Formula  Symmetry  Method  Result
ZrGeTe₃Se  Cmc2₁  r²SCAN+rVV10  mean Bader effective charge Q_B of Zr 1.72 e; mean Bader effective charge Q_B of Ge 0.43 e; mean Bader effective charge Q_B of Te -0.47 e; mean Bader effective charge Q_B of Se -0.72 e
Zn₅Cu₂Ir₂  P-1  r2SCAN  mean Bader effective charge Q_B of Ir -0.97 e; mean Bader effective charge Q_B of Cu 0.02 e; mean Bader effective charge Q_B of Zn 0.38 e
Ta3CrB8  P6/mmm  r2SCAN  mean Bader effective charge Q_B of Ta 1.54 e; mean Bader effective charge Q_B of Cr 1.10 e; mean Bader effective charge Q_B of B -0.71 e
Pd₂NdGe₂  I4/mmm  r2SCAN  mean Bader effective charge Q_B of Nd 1.63 e; mean Bader effective charge Q_B of Pd -0.60 e; mean Bader effective charge Q_B of Ge -0.22 e
L12 TiPt3  Pm-3m  r2SCAN  mean Bader effective charge Q_B of Ti 1.70 e; mean Bader effective charge Q_B of Pt -0.57 e
Cs3RbOCl2  Immm  r²SCAN+rVV10  mean Bader effective charge Q_B of Cs 0.80 e; mean Bader effective charge Q_B of Rb 0.81 e; mean Bader effective charge Q_B of O -1.48 e; mean Bader effective charge Q_B of Cl -0.87 e
Sc4Ni2IrCu  R-3m  r2SCAN  mean Bader effective charge Q_B of Sc 1.53 e; mean Bader effective charge Q_B of Ni -1.29 e; mean Bader effective charge Q_B of Ir -2.26 e; mean Bader effective charge Q_B of Cu -1.29 e
MgAl₂P₃O₁₂  Cc  r2SCAN  mean Bader effective charge Q_B of Mg 1.78 e; mean Bader effective charge Q_B of Al 2.61 e; mean Bader effective charge Q_B of P 3.94 e; mean Bader effective charge Q_B of O -1.57 e
Zn₂Au₂CaBa  P-3m1  r2SCAN  mean Bader effective charge Q_B of Ba 1.29 e; mean Bader effective charge Q_B of Ca 1.40 e; mean Bader effective charge Q_B of Au -1.28 e; mean Bader effective charge Q_B of Zn -0.06 e
Sc5Ag4Si6  Immm  r2SCAN  mean Bader effective charge Q_B of Sc 1.54 e; mean Bader effective charge Q_B of Ag -0.63 e; mean Bader effective charge Q_B of Si -0.87 e